With PBEsol, we obtain for Ba3SrNi2O8 in Amm2 a unit cell volume (28 atoms) of 385.0 Å³.